DFT results

Crystal  Functional  Remark  Vibrational entropy at 300 K [k_B per atom]  Phonon zero-point energy [meV atom⁻¹]
a-In0.57Hf0.25Zn0.18O1.54  r2SCAN+rVV10  a learned potential made the glass  2.69  61.1
amorphous hafnium zirconium oxynitride (Zr/(Hf+Zr) = 0.47, N/(N+O) = 0.25)  r2SCAN+rVV10  a learned potential made the glass  2.41  67.6
a-Fe0.56B0.24Si0.2  r2SCAN  a learned potential made the glass  2.68  55.4
a-Hf0.79Al0.15La0.06O1.9  r2SCAN+rVV10  a learned potential made the glass  2.39  69.5
Fe0.65Al0.2B0.15 metallic glass  r2SCAN  a learned potential made the glass  2.92  49.1
a-Ta0.48Hf0.4Si0.12O2.24  r2SCAN+rVV10  a learned potential made the glass  2.37  74.2
a-Hf0.62La0.38O1.81  r2SCAN+rVV10  a learned potential made the glass  2.74  60.4
amorphous Si80P20 oxide  r2SCAN+rVV10  a learned potential made the glass  1.71  106
a-Se0.95Si0.05  r2SCAN+rVV10  a learned potential made the glass  5.24  26.3
amorphous Fe48P21Co17B14  r2SCAN  a learned potential made the glass  2.96  49.0
a-Ge0.35Se0.35As0.3  r2SCAN+rVV10  a learned potential made the glass  4.61  28.4
a-Se0.46Te0.32Sb0.17Ge0.05  r2SCAN+rVV10  a learned potential made the glass  5.62  21.0
an amorphous solid of 28.7% BaO, 27.9% Bi2O3, 43.3% SiO2 by moles  r2SCAN+rVV10  a learned potential made the glass  2.95  68.1
Co0.56Hf0.18P0.14Fe0.12 metallic glass  r2SCAN  a learned potential made the glass  3.70  36.6
a-Sb0.39Te0.39Ge0.22  r2SCAN+rVV10  a learned potential made the glass  5.69  19.4
amorphous aluminum silicon oxynitride (Si/(Al+Si) = 0.25, N/(N+O) = 0.5)  r2SCAN+rVV10  a learned potential made the glass  1.44  97.2
amorphous Sb5S73Te22  r2SCAN+rVV10  a learned potential made the glass  4.47  35.1
amorphous silicon yttrium oxynitride (Y/(Si+Y) = 0.39, N/(N+O) = 0.2)  r2SCAN+rVV10  a learned potential made the glass  1.94  89.5
Co0.65B0.3Fe0.05 metallic glass  r2SCAN  a learned potential made the glass  2.72  55.3
amorphous silicon calcium boron oxynitride (Ca/(Si+Ca+B) = 0.26, B/(Si+Ca+B) = 0.15, N/(N+O) = 0.39)  r2SCAN+rVV10  a learned potential made the glass  1.71  101
a-Si0.52Sr0.35Al0.13O1.58  r2SCAN+rVV10  a learned potential made the glass  2.19  86.7
amorphous W58B37Ta5  r2SCAN  a learned potential made the glass  3.18  54.6
a-Si0.77Al0.15Na0.08O1.81  r2SCAN+rVV10  a learned potential made the glass; the cells have voids  1.77  100
an amorphous solid of 66.8% SiO2, 33.2% Li2O by moles  r2SCAN+rVV10  a learned potential made the glass  1.80  93.3
a-Se0.66Sb0.34  r2SCAN+rVV10  -  5.40  21.9
a-Sn0.47Ga0.22In0.22W0.09O1.87  r2SCAN+rVV10  a learned potential made the glass  2.42  68.7
a-Se0.39S0.28Si0.18Te0.15  r2SCAN+rVV10  a learned potential made the glass  4.43  37.5
amorphous silicon-nitrogen-hydrogen (41.5 at.% Si, 53.5 at.% N and 5 at.% H, 2.8 g/cc)  r2SCAN+rVV10  a learned potential made the glass  1.198  116
amorphous Si15Se85  r2SCAN+rVV10  a learned potential made the glass  4.86  31.3
amorphous Zn57In29Ga14 oxide  r2SCAN+rVV10  a learned potential made the glass  2.73  59.9
a-Ti0.57Zr0.23Pb0.2O1.8  r2SCAN+rVV10  a learned potential made the glass  2.45  67.7
a-Al0.35Sn0.31In0.2Ga0.14O1.66  r2SCAN+rVV10  a learned potential made the glass  2.14  75.0